AcPaS4 (actinium protactinium sulfide) in P4/mmm, evaluated at temperature T = 300 K / r²SCAN+rVV10 / cubic forces at classical thermal displacements percent of harmonic: 17 / four phonon percent of heat carrying phonons scattering: 5 / tunnelling percent of conductivity: 5
Li2EuGeS4 in I-42m, at 600 K / r2SCAN meta-GGA / cubic forces at classical thermal displacements percent of harmonic: 27 / four phonon percent of heat carrying phonons scattering: 12 / tunnelling percent of conductivity: 17